{"formula": "Ni2NbSi", "sg": "P63/mmc, hexagonal", "xc": "PET-MAD, harmonic, at constant volume, on a structure that the potential relaxed and DFT didn't", "constant-volume heat capacity CV at 298 K (MLIP, harmonic approximation) [J/(mol K)]": 90.4}
{"formula": "SrBON", "sg": "R-3c", "xc": "a learned potential, harmonic, at constant volume, without any electrons' part, on a structure that the potential relaxed and DFT didn't", "constant-volume heat capacity CV at 298 K (MLIP, harmonic approximation) [J/(mol K)]": 62.8}
{"formula": "SrZnS2", "sg": "Pnma", "xc": "PET-MAD, harmonic, at constant volume, on a structure that the potential relaxed and DFT didn't", "constant-volume heat capacity CV at 298 K (MLIP, harmonic approximation) [J/(mol K)]": 93.2}
{"formula": "La2SnO4", "sg": "C2/c, monoclinic", "xc": "PET-MAD, harmonic, at constant volume, on a structure that the potential relaxed and DFT didn't", "constant-volume heat capacity CV at 298 K (MLIP, harmonic approximation) [J/(mol K)]": 150.5}
{"formula": "Sr2LaAuO6", "sg": "P21/c, monoclinic", "case": "element: Au", "xc": "a learned potential, harmonic, at constant volume, on a structure that the potential relaxed and DFT didn't", "constant-volume heat capacity CV at 298 K (MLIP, harmonic approximation) [J/(mol K)]": 203}
{"formula": "Ti2TaN2", "sg": "Cmce, orthorhombic", "xc": "PET-MAD, harmonic, at constant volume, on a structure that the potential relaxed and DFT didn't", "constant-volume heat capacity CV at 298 K (MLIP, harmonic approximation) [J/(mol K)]": 96.5}
{"formula": "magnesium dititanate (MgTi2O5)", "sg": "Cc, monoclinic", "expt.": "MgTi2O5 (Cmcm): heat capacity = 146.86 J/(mol K) (298 K, low-temperature calorimetry)", "xc": "a learned potential, harmonic, at constant volume, without any electrons' part, on a structure that the potential relaxed and DFT didn't", "constant-volume heat capacity CV at 298 K (MLIP, harmonic approximation) [J/(mol K)]": 144.0}
{"formula": "ErZrSbO5", "sg": "Pbcn, orthorhombic", "xc": "PET-OMat, harmonic, at constant volume, on a structure that the potential relaxed and DFT didn't", "constant-volume heat capacity CV at 298 K (MLIP, harmonic approximation) [J/(mol K)]": 159.2}
{"formula": "ZnBe2Si3N6", "sg": "Cm, monoclinic", "xc": "a learned potential, harmonic, at constant volume, without any electrons' part, on a structure that the potential relaxed and DFT didn't", "constant-volume heat capacity CV at 298 K (MLIP, harmonic approximation) [J/(mol K)]": 164}
{"formula": "Bi2CuInO6", "sg": "P-1", "xc": "PET-MAD, harmonic, at constant volume, on a structure that the potential relaxed and DFT didn't", "constant-volume heat capacity CV at 298 K (MLIP, harmonic approximation) [J/(mol K)]": 207}
{"formula": "SrScO2", "sg": "P21/m, monoclinic", "xc": "PET-MAD, harmonic, at constant volume, on a structure that the potential relaxed and DFT didn't", "constant-volume heat capacity CV at 298 K (MLIP, harmonic approximation) [J/(mol K)]": 82.0}
{"formula": "Hf3In2Ga", "sg": "P4/mmm, tetragonal", "xc": "PET-MAD, harmonic, at constant volume, on a structure that the potential relaxed and DFT didn't", "constant-volume heat capacity CV at 298 K (MLIP, harmonic approximation) [J/(mol K)]": 145.2}
{"formula": "TaGa2Ge2", "sg": "Pmma, orthorhombic", "xc": "a learned potential, harmonic, at constant volume, without any electrons' part, on a structure that the potential relaxed and DFT didn't", "constant-volume heat capacity CV at 298 K (MLIP, harmonic approximation) [J/(mol K)]": 117.0}
{"formula": "SrMnGeO5", "sg": "C2/c, monoclinic", "xc": "PET-OMat, harmonic, at constant volume, on a structure that the potential relaxed and DFT didn't", "constant-volume heat capacity CV at 298 K (MLIP, harmonic approximation) [J/(mol K)]": 152.8}
{"formula": "La2Mg3Ge3", "sg": "Pnma", "xc": "PET-MAD, harmonic, at constant volume, on a structure that the potential relaxed and DFT didn't", "constant-volume heat capacity CV at 298 K (MLIP, harmonic approximation) [J/(mol K)]": 188.8}
{"formula": "BaNiTe3", "sg": "P21/m", "xc": "PET-MAD, harmonic, at constant volume, on a structure that the potential relaxed and DFT didn't", "constant-volume heat capacity CV at 298 K (MLIP, harmonic approximation) [J/(mol K)]": 121.0}